With r²SCAN+rVV10, we obtain for Al₂Mg₅Se₄Te₄ [#119] a net magnetic moment μ of 0.00 μ_B/atom.
With r²SCAN, we obtain for ZrTiN2 [I41/amd] a net magnetic moment μ of 0.00 μ_B/atom.
With r²SCAN, we obtain for O₈SnW₂ [#13] a net magnetic moment μ of 0.00 μ_B/atom.
Calculations on LiNb3O8 [P21/c] with HSE06 yield a net magnetic moment μ of 0.00 μ_B/atom.
With r²SCAN, we obtain for CuGa₃Hf₂ [#156] a net magnetic moment μ of 0.00 μ_B/atom.
With r²SCAN, we obtain for Ge₂La₃Sc [#71] a net magnetic moment μ of 0.36 μ_B/atom.
With r²SCAN, we obtain for Co₃Ge₂ [#166] a net magnetic moment μ of 0.00 μ_B/atom.
Calculations on TiNb2Se4S2 [R3m] with r²SCAN+rVV10 yield a net magnetic moment μ of 0.19 μ_B/atom.
Calculations on Ba2BiFeS5 [Pnma] with r²SCANh (remark: in its own antiferromagnetic order) yield a net magnetic moment μ of 0.00 μ_B/atom.
With PBEsol+SOC, we obtain for Fe₅Pt₃ [#139] a net magnetic moment μ of 1.86 μ_B/atom.
With HSE06+D3, we obtain for N₃SrW [#1] a net magnetic moment μ of 0.00 μ_B/atom.
With r²SCAN+U+rVV10, we obtain for CaMn5Br12 [C2/m] a net magnetic moment μ of 0.28 μ_B/atom.